Calculated properties

With rVV10, we obtain for SnBrI (space group No. 12) a lowest zone-center optical phonon frequency (negative if imaginary) of 27.07 1/cm.

With r2SCAN+U, we obtain for Mn2O(PO4) (space group Pnma) an E_hull of 1 meV per atom and a mass per unit volume of 3.87 g cm⁻³.